Computed values

Ag3TaTe4 (P-43m) by r2SCAN+rVV10 shifted to the HSE06 gap => static refractive index n(0) 2.75, high-frequency dielectric constant ε∞ 7.58, refractive index at 589 nm 3.20, direct optical absorption onset E_onset at 1 μm⁻¹ 2.49 eV, calculated absorption onset relative to the band gap 0.59 eV, direct optical absorption onset E_onset at 10 μm⁻¹ 2.63 eV
ordered Rb0.5Na0.5InI3 (R3) by r2SCAN+rVV10 => E_hull 75 meV atom⁻¹, E_coh 2.53 eV/atom, theoretical density 4.34 g/cm^3, DFT+SOC formation energy -0.923 eV/atom